Simulation summary

Calculations on TiMnCu4Ga2 (P4/mmm) with r2SCAN meta-GGA yield a G of 44.4 GPa, an elastic modulus of 120 GPa, a Poisson coefficient of 0.36, a volumetric mass density of 7.84 g/cm3, an incompressibility K of 139 GPa and a universal anisotropy of 6.9.
Calculations on SrRh4B4 (P4_2/n) with r2SCAN meta-GGA yield a G of 86.2 GPa, an elastic modulus of 227 GPa, a Poisson coefficient of 0.31, a volumetric mass density of 7.87 g/cm3, an incompressibility K of 199 GPa and a universal anisotropy of 0.23.
With r2SCAN meta-GGA, we obtain for Sc3Pt2Ga (P4/mmm) a G of 47.8 GPa, an elastic modulus of 127 GPa, a Poisson coefficient of 0.33, a volumetric mass density of 9.15 g/cm3, an incompressibility K of 120 GPa and a universal anisotropy of 0.68.
Calculations on Y3Rh9Sn3P2 (P-62m) with r2SCAN meta-GGA yield a G of 71.5 GPa, an elastic modulus of 188 GPa, a Poisson coefficient of 0.31, a volumetric mass density of 9.37 g/cm3, an incompressibility K of 168 GPa and a universal anisotropy of 0.08.
Calculations on quadruple perovskite SmCu3Mn4O12 (Im-3) with r²SCAN+U yield a G of 109 GPa, an elastic modulus of 280 GPa, a Poisson coefficient of 0.29, a volumetric mass density of 6.49 g/cm3, an incompressibility K of 218 GPa and a universal anisotropy of 0.01.
Calculations on BaCa2As2 (P-3m1) with r²SCAN+rVV10 yield a G of 23.2 GPa, an elastic modulus of 58.2 GPa, a Poisson coefficient of 0.26, a volumetric mass density of 3.75 g/cm3, an incompressibility K of 39.5 GPa and a universal anisotropy of 0.42.
Calculations on Sr2Ge2Bi (Cmmm) with r²SCAN+rVV10 yield a G of 18.0 GPa, an elastic modulus of 47.6 GPa, a Poisson coefficient of 0.33, a volumetric mass density of 6.17 g/cm3, an incompressibility K of 45.2 GPa and a universal anisotropy of 2.5.
With r²SCAN+rVV10, we obtain for BaSrRh2Ge2 (P4mm) a G of 24.3 GPa, an elastic modulus of 58.7 GPa, a Poisson coefficient of 0.21, a volumetric mass density of 6.00 g/cm3, an incompressibility K of 23.7 GPa and a universal anisotropy of 3.5.
Calculations on Th2S3-type titanium(III) oxide with r²SCAN+U yield a G of 137 GPa and an elastic modulus of 338 GPa. In experiments on Ti2O3 (R-3c), the shear modulus is 94.5 GPa.
Calculations on C12H22Er2O23 (P1) with r²SCAN+rVV10 yield a G of 17.4 GPa, an elastic modulus of 45.5 GPa, a Poisson coefficient of 0.31, a volumetric mass density of 2.72 g/cm3, an incompressibility K of 37.8 GPa and a universal anisotropy of 0.65.
Calculations on Ca2ScPt7P3 (I-4m2) with r2SCAN meta-GGA yield a G of 60 GPa and an elastic modulus of 160 GPa.
Calculations on Co3SiC (Cmcm) with DFT (PBEsol) yield a G of 82 GPa and an elastic modulus of 221 GPa.